Computed values

| formula | space group | theory | result |
|---|---|---|---|
| K4ZnPu3O12 | Im-3m | r²SCAN | m*_DOS (electrons) 8.3 m0; NC (300 K) 6e+20 cm^-3; spacing of the two lowest conduction bands in the spin channel of the CBM 0.00 eV; absolute energy difference between the majority- and minority-spin conduction band edges 1.07 eV; hole effective mass mh* 1.3 m0; effective hole mass for density of states calculations 1.1 m0 |
| Rb4Ce3ScS8 | R-3m | r2SCAN+rVV10 | m*_DOS (electrons) 0.80 m0; NC (300 K) 1.8e+19 cm^-3; spacing of the two lowest conduction bands in the spin channel of the CBM 0.10 eV; effective hole mass for density of states calculations 24 m0; valence-band effective DOS at 300 K 2.9e+21 cm^-3; spacing between the uppermost valence band and the next one of like spin 0.02 eV |
| C9H11Cl3N6Pt | P21/m | r2SCAN+rVV10 | m*_DOS (electrons) 19 m0; NC (300 K) 2e+21 cm^-3; CB1–CB2 separation 0.00 eV; hole effective mass mh* 11 m0; effective hole mass for density of states calculations 11 m0; valence-band effective DOS at 300 K 9.6e+20 cm^-3 |
| Ca3FeScSi3O12 | Ia-3 | r2SCAN+U | m*_DOS (electrons) 31 m0; NC (300 K) 4.2e+21 cm^-3; spacing of the two lowest conduction bands in the spin channel of the CBM 0.00 eV; hole effective mass mh* 35 m0; effective hole mass for density of states calculations 19 m0; valence-band effective DOS at 300 K 2.1e+21 cm^-3 |